Simulation summary

DFT-HSE06 run on KCaAs (P6₃/mmc, no. 194) finished: calculated Eg (direct) = 1.44 eV
r2SCAN+U run on AgMnF3 (I4/mcm) finished: calculated Eg (direct) = 1.39 eV